Computed values

cubic Ba1 Pd1 Si1 (P2₁3, #198) was studied in r2SCAN, where its energy above the ground-state hull equals 0.0 meV atom⁻¹, its cohesive energy equals 4.41 eV per atom, its D(E_F) equals 0.22 per eV per atom, its Sommerfeld constant without mass enhancement equals 1.56 mJ/(mol K²) and its density equals 6.00 g/cm^3. ScWCu2C (C2/m) was studied in PET-MAD, harmonic, on a structure that the potential relaxed and DFT didn't, where its E_ZP (ML potential) equals 47.5 meV atom⁻¹ and its vibrational contribution to the entropy at T = 298 K (ML potential) equals 132.5 J/(mol K). Within r2SCAN, quasi-harmonic to first order, at constant pressure, with the electrons' part, if any, Y2GeS (I41/amd) is found to have a r2SCAN isobaric heat capacity at 300 K of 95.6 J/(mol K). ZnAlBS4 (I-4) was studied in r2SCAN, where its S_vib(50 K) equals 10.5 J/(mol K), its S_vib(100 K) equals 39.2 J/(mol K), its S_vib(200 K) equals 101.5 J/(mol K), its S_vib(298 K) equals 152.6 J/(mol K), its S_vib(600 K) equals 260.4 J/(mol K) and its S_vib(1000 K) equals 346.5 J/(mol K). orthorhombic Ir5 Nb1 Zr6 (Cmmm, #65) was studied in r2SCAN, where its energy above the ground-state hull equals 70 meV atom⁻¹, its cohesive energy equals 7.13 eV per atom, its D(E_F) equals 0.50 per eV per atom, its Sommerfeld constant without mass enhancement equals 14.3 mJ/(mol K²), its density equals 12.3 g/cm^3 and its SOC-corrected formation energy equals -0.775 eV per atom. Within r2SCAN, tetragonal Co2 Mn1 Mo1 (P4/mmm, #123) is found to have an energy above the ground-state hull of 116 meV atom⁻¹, a cohesive energy of 4.58 eV per atom, a D(E_F) of 0.69 per eV per atom, a Sommerfeld constant without mass enhancement of 6.48 mJ/(mol K²) and a density of 8.74 g/cm^3. tetragonal Hf2 Ti1 Zn5 (I4/mmm, #139) was studied in r2SCAN, where its energy above the ground-state hull equals 86 meV atom⁻¹, its cohesive energy equals 3.29 eV per atom, its D(E_F) equals 0.35 per eV per atom, its Sommerfeld constant without mass enhancement equals 6.72 mJ/(mol K²), its density equals 9.50 g/cm^3 and its SOC-corrected formation energy equals -0.194 eV per atom. amorphous SiSrON (35.8 at.% Si, 6.8 at.% Sr, 15.5 at.% O and 41.9 at.% N) was studied in r2SCAN+rVV10 (remark: a learned potential made the glass), where its S_vib at T = 300 K equals 1.59 k_B per atom and its zero-point energy (ZPE) equals 102 meV atom⁻¹. Hf4ZrCo5 (P4/mmm) was studied in PBEsol+DMFT, where its electronic heat capacity coefficient equals 48.34 mJ/(mol K²). tetragonal Ga2 Ge4 La2 Ru1 (I4/mmm, #139) was studied in r2SCAN, where its energy above the ground-state hull equals 104 meV atom⁻¹, its cohesive energy equals 4.50 eV per atom, its D(E_F) equals 0.47 per eV per atom, its Sommerfeld constant without mass enhancement equals 9.99 mJ/(mol K²) and its density equals 7.46 g/cm^3. FeCrTeO6 (P42nm) was studied in r2SCAN+U, where its heat capacity at constant volume (50 K) equals 11.7 J/(mol K), its heat capacity at constant volume (100 K) equals 50.4 J/(mol K), its heat capacity at constant volume (200 K) equals 119.7 J/(mol K), its heat capacity at constant volume (298 K) equals 160.2 J/(mol K), its heat capacity at constant volume (600 K) equals 204.3 J/(mol K) and its heat capacity at constant volume (1000 K) equals 216.9 J/(mol K). Within r2SCAN, rhombohedral Ge1 Ir2 Li6 (R3̄m, #166) is found to have an energy above the ground-state hull of 67 meV atom⁻¹, a cohesive energy of 3.36 eV per atom, a D(E_F) of 0.37 per eV per atom, a Sommerfeld constant without mass enhancement of 7.83 mJ/(mol K²), a density of 6.89 g/cm^3 and a SOC-corrected formation energy of -0.285 eV per atom. Within PBEsol+DMFT, cubic Mo3 Rh1 (Pm3̄n, #223) is found to have an electronic heat capacity coefficient of 15.056 mJ/(mol K²). Within r2SCAN, zincblende SnGe is found to have a S_vib(50 K) of 11.2 J/(mol K), a S_vib(100 K) of 28.8 J/(mol K), a S_vib(200 K) of 56.2 J/(mol K), a S_vib(298 K) of 74.6 J/(mol K), a S_vib(600 K) of 108.4 J/(mol K) and a S_vib(1000 K) of 133.8 J/(mol K). Within r2SCAN, monoclinic Co1 Dy2 Si2 (C2/m, #12) is found to have an energy above the ground-state hull of 24 meV atom⁻¹, a D(E_F) of 0.48 per eV per atom, a Sommerfeld constant without mass enhancement of 5.65 mJ/(mol K²), a density of 7.81 g/cm^3 and a net magnetisation without the 4f contribution of 0.00 μB per formula unit. Within r2SCAN, harmonic, monoclinic C5 Zr6 (C2/m, #12) (element: C) is found to have a r2SCAN first phonon gap ω_top/ω_bottom (no gap = 1) of 1.45, a ZPVE (r²SCAN) of 65.3 meV atom⁻¹, a vibrational contribution to the entropy at 298 K using the r²SCAN functional of 200 J/(mol K), a carbon phonon band centre ω_av (r2SCAN) of 520 cm⁻¹, a ⟨F⟩_C (r²SCAN) of 195 N/m and an RMS displacement of C along one axis at 0 K (r2SCAN) of 0.0531 Å. Within r2SCAN, orthorhombic Ge5 Ho2 Rh3 (Ibam, #72) is found to have an energy above the ground-state hull of 4 meV atom⁻¹, a D(E_F) of 0.44 per eV per atom, a Sommerfeld constant without mass enhancement of 10.4 mJ/(mol K²) and a density of 9.48 g/cm^3. Within r2SCAN, Sc2Pd4GaSn (R-3m) is found to have an energy above the ground-state hull of 2 meV atom⁻¹, a cohesive energy of 4.70 eV per atom, a D(E_F) of 0.46 per eV per atom, a Sommerfeld constant without mass enhancement of 8.72 mJ/(mol K²), a density of 8.75 g/cm^3 and a SOC-corrected formation energy of -0.879 eV per atom. monoclinic Co2 Cs3 F9 (C2/c, #15) was studied in r2SCAN+U, where its S_vib(50 K) equals 73 J/(mol K), its S_vib(100 K) equals 175 J/(mol K), its S_vib(200 K) equals 339 J/(mol K), its S_vib(298 K) equals 455 J/(mol K), its S_vib(600 K) equals 683 J/(mol K) and its S_vib(1000 K) equals 858 J/(mol K). trigonal Al1 F6 Li1 Mg1 (P321, #150) was studied in r2SCAN, where its S_vib(50 K) equals 4.5 J/(mol K), its S_vib(100 K) equals 27.9 J/(mol K), its S_vib(200 K) equals 94.5 J/(mol K), its S_vib(298 K) equals 156.6 J/(mol K), its S_vib(600 K) equals 292.5 J/(mol K) and its S_vib(1000 K) equals 402.3 J/(mol K). Within r2SCAN, orthorhombic B2 Cr2 Ni1 (Immm, #71) is found to have a S_vib(50 K) of 1.5 J/(mol K), a S_vib(100 K) of 13.5 J/(mol K), a S_vib(200 K) of 50.0 J/(mol K), a S_vib(298 K) of 83.0 J/(mol K), a S_vib(600 K) of 157.0 J/(mol K) and a S_vib(1000 K) of 217.5 J/(mol K). Within r2SCAN, trigonal Cl9 Cu2 Pd1 Rb3 (P3̄m1, #164) is found to have an energy above the ground-state hull of 7 meV atom⁻¹, a cohesive energy of 3.08 eV per atom, a D(E_F) of 0.16 per eV per atom, a Sommerfeld constant without mass enhancement of 5.7 mJ/(mol K²) and a density of 3.84 g/cm^3. cubic Ho1 Ir1 (Pm3̄m, #221) was studied in r2SCAN, where its energy above the ground-state hull equals 0.0 meV atom⁻¹, its D(E_F) equals 0.27 per eV per atom, its Sommerfeld constant without mass enhancement equals 1.26 mJ/(mol K²), its density equals 15.27 g/cm^3, its net magnetisation without the 4f contribution equals 0.00 μB per formula unit and its SOC-corrected formation energy equals -0.984 eV per atom. Measurements on Ho1 Ir1 (Pm-3m) find a formation enthalpy of -161 kJ/mol (298 K, high temperature calorimetry). rhombohedral In1 N3 Zn3 (R3m, #160) was studied in PET-MAD, harmonic, on a structure that the potential relaxed and DFT didn't, where its upper edge divided by lower edge of the lowest-frequency gap in the phonon spectrum computed with a machine-learning force field (1 without a gap) equals 1.03, its E_ZP (ML potential) equals 54.9 meV atom⁻¹ and its vibrational contribution to the entropy at T = 298 K (ML potential) equals 174.3 J/(mol K).